First-principles data

[HSE06] tetragonal Sc₂HfZn (P4/mmm, #123): unit-cell volume (4 atoms) = 85.26 Å³
[r2SCAN] monoclinic HfZr₂TiN₄ (P2/m, #10): unit cell volume (8 atoms) = 90.72 Å³
[PBE] fcc Fe (remark: not the ground state): conventional cell volume (4 atoms) = 42.22 Å³, volume per atom = 10.55 Å³
[r2SCAN+rVV10] tetragonal NdGaSb₂ (I4̄2d, #122): unit cell volume (Z = 8) = 845.8 Å³